Computed values

compound, space group, method, r2SCANh band gap [eV], difference between the direct and fundamental band gaps (r2SCANh) [eV]
Co2GeS4, I-42m, r2SCANh, 2.43, 0.10